Computed values

1. monoclinic In2Mn3Cl8 (C2/m): r²SCAN+U+rVV10 energy of formation -1.4 eV/atom
2. monoclinic Au2ThP2 (C2/m): r²SCAN net moment 0.0 μB/atom
3. tetragonal AlPt5Ni2Y2 (P4/mbm): r²SCAN sizes of spin moments (with spin-orbit coupling, Ni) 0.21 μB, net spin moment (with spin-orbit coupling) 0.48 μB per formula unit
4. orthorhombic CoSr3N3 (Cmcm): HSE calculated smallest direct gap 1.503 eV, largest spin moment on one atom 1.687 μB
5. cubic LaAlO3(110)/ZrSe3(001) stack: r²SCAN+rVV10 work of separation 0.45 J/m², shortest distance across 3.31 Å, interface dipole 0.35 eV
6. monoclinic Mn2CuCs3Cl9 (C2/m): r²SCAN+U+rVV10 field gradient Vzz (Cu) -14.1 ×10²¹ V/m², field gradient's asymmetry (Cu) 0.01, quadrupole coupling size (Cu) 74.8 MHz, highest NQR line (Cu) 37.4 MHz, field gradient Vzz (Mn) -2.00 ×10²¹ V/m², field gradient's asymmetry (Mn) 0.07
7. Ti3TaRu4 (P4/mmm): SCAN+rVV10 density of states within about 0.4 eV of the Fermi level 0.581 states/eV per atom
8. CsAsSe2 (Pbca), Cs vacancy, in the growth that favours it most: r²SCAN+rVV10 with HSE06 band edges (remark: further charges may be stable) formation energy with Fermi level in mid gap 0.39 eV